Computed values

GGA-PBEsol gives FeSi-type PtAl (under 5 GPa pressure) a minimum optical phonon frequency ω_min at the Γ point (imaginary modes negative) of 106.0 cm⁻¹, an average linear thermal expansion coefficient at 300 K of 8.083 ppm/°C, an average Grüneisen parameter at 300 K of 2.067, a heat capacity at 300 K under constant pressure of 45.88 J/(mol K) and an absolute entropy at 298.15 K of 59.68 J/(mol K).